Simulation summary

DFT (r2SCAN) run on monoclinic Sn₂Cu₂As₃Sb [C2] finished: volume of the conventional unit cell = 401.7 Å³, number of formula units Z = 2
DFT (r2SCAN) run on YSc3In2N6 [P3m1] finished: volume of the conventional unit cell (Z = 1) = 148.7 Å³